DFT results

r2SCAN meta-GGA predicts that monoclinic YCu3O6 in C2/m, no. 12 has a unit-cell volume (20 atoms) of 256.8 Å³.
GGA-PBEsol gives rhombohedral SrMg2Ta2O8 in R3m, no. 160 a unit cell volume (hexagonal axes) of 535.2 Å³ and a number of atoms in the cell of 39.
DFT-LDA predicts that rhombohedral V3Bi2 in R-3m, no. 166 has a conventional cell volume (hexagonal axes, Z = 6) of 545.1 Å³.
PET-OMat-S (machine-learned potential) predicts that Ga3As2Sb in Cm has a cell volume V (24 atoms) of 620.8 Å³ and a volume per atom of 25.87 Å³.
DFT-LDA gives Li2TeF6 in P312 a unit-cell volume of 101.2 Å³ and a number of formula units Z of 1.
r2SCAN meta-GGA predicts that orthorhombic Sr2PtH6 in Cmce, no. 64 has a cell volume V of 435.6 Å³, a number of atoms in the cell of 36 and a volume per atom of 12.10 Å³.
revPBE predicts that trigonal TiO2 in P3_221, no. 154 has a unit cell volume of 182.7 Å³ and a number of atoms in the cell of 9.
GGA-PBEsol gives rhombohedral Pd2Ag3 in R-3m, no. 166 a volume of the unit cell (hexagonal axes) of 234.9 Å³ and a number of formula units Z of 3.
GGA-PBEsol gives Ti3Zn2Ge in P4/mmm a cell volume of 89.57 Å³ and a number of formula units Z of 1.
r²SCAN+D3(BJ) predicts that PdSiS4 in P-1 has a volume of the conventional unit cell of 110.7 Å³, a number of formula units Z of 1 and a volume per atom of 18.46 Å³.
r2SCAN meta-GGA predicts that tetragonal LuHfTi2Ge2 in P4/nmm, no. 129 has a unit-cell volume of 226.3 Å³ and a number of atoms in the cell of 12.
HSE06 hybrid DFT predicts that Sn3PbSi2 in Imm2 has a volume of the unit cell of 365.4 Å³ and a number of formula units Z of 2.
r2SCAN meta-GGA gives KPt2P2 in I4/mmm a volume of the conventional unit cell of 218.1 Å³ and a number of formula units Z of 2.
PET-OMat-S (machine-learned potential) gives trigonal Ru2Al3 in P-3m1, no. 164 a unit cell volume of 78.29 Å³ and a number of atoms in the cell of 5.
PET-OMAD-S (machine-learned potential) predicts that rhombohedral Ba2STe in R-3m, no. 166 has a unit cell volume (hexagonal axes) of 438.3 Å³, a number of formula units Z of 3 and a volume per atom of 36.53 Å³.
r²SCAN+rVV10 gives CsCl-type SrO a unit cell volume (Z = 1) of 29.46 Å³.
HSE06 hybrid DFT predicts that tetragonal MnIr2Al in P4/mmm, no. 123 has a unit cell volume (4 atoms) of 55.01 Å³ and a volume per atom of 13.75 Å³.
GGA-PBEsol gives rhombohedral Nb4Cr in R-3m, no. 166 a unit cell volume (hexagonal axes, 15 atoms) of 243.6 Å³ and a volume per atom of 16.24 Å³.
SevenNet-0 (machine-learned potential) gives B2 TiCu in Pm-3m, no. 221 a volume of the unit cell of 29.21 Å³, a number of atoms in the cell of 2 and a volume per atom of 14.60 Å³.
r²SCAN+rVV10 gives hexagonal Ba3Sb2P in P-62m, no. 189 a conventional cell volume of 471.0 Å³ and a number of atoms in the cell of 12.
r²SCAN+D4 gives trigonal Ti(SO4)2 in P-3, no. 147 a unit cell volume of 135.6 Å³, a number of formula units Z of 1 and a volume per atom of 12.33 Å³.
PET-OMAD-S (machine-learned potential) gives monoclinic Pb4STeSe2 in P2_1/m, no. 11 a unit cell volume of 462.7 Å³ and a number of formula units Z of 2.
GGA-PBEsol predicts that tetragonal HfAlC2 in P4/mmm, no. 123 has a cell volume V (Z = 1) of 45.00 Å³ and a volume per atom of 11.25 Å³.
r2SCAN meta-GGA gives rhombohedral Mn2CuMoO6 in R3, no. 146 (remark: doubtful) a volume of the conventional unit cell (hexagonal axes) of 331.9 Å³ and a number of formula units Z of 3.
GGA-PBE predicts that Ta2Nb2WB5 in R-3m has a conventional cell volume (hexagonal axes) of 358.4 Å³, a number of atoms in the cell of 30 and a volume per atom of 11.95 Å³.
PET-OMAD-S (machine-learned potential) predicts that trigonal TaWMoAs3 in P3m1, no. 156 has a unit cell volume of 97.21 Å³, a number of formula units Z of 1 and a volume per atom of 16.20 Å³.
PET-OMAD-S+D3(BJ) (machine-learned potential) predicts that monoclinic CuAuBi2Te6 in Cm, no. 8 has a cell volume V of 622.4 Å³, a number of atoms in the cell of 20 and a volume per atom of 31.12 Å³.
r2SCAN meta-GGA gives orthorhombic Sc3RuC4 in Immm, no. 71 a conventional cell volume (16 atoms) of 184.0 Å³.
r²SCAN+U gives tetragonal Ba8Y4CuW3O24 in I4/mmm, no. 139 a unit cell volume (80 atoms) of 1198 Å³.
r2SCAN meta-GGA predicts that α-WO3 in P4/nmm, no. 129 has a unit cell volume (Z = 2) of 111.7 Å³.
r²SCAN+U predicts that orthorhombic BaLu2NiO5 in Immm, no. 71 has a unit cell volume (18 atoms) of 237.2 Å³.
HSE06 hybrid DFT gives monoclinic BaAgAl2 in C2/m, no. 12 a volume of the unit cell (8 atoms) of 218.6 Å³.